{"formula": "cadmium metaphosphate", "sg": "C2/c, No. 15", "case": "at 300 K", "xc": "DFT-r2SCAN", "phonon thermal conductivity for a grain size of 100 nm [W m-1 K-1]": 0.89, "thermal diffusivity of the lattice [mm²/s]": 0.49, "isochoric heat capacity per unit volume [MJ/(m³ K)]": 1.97}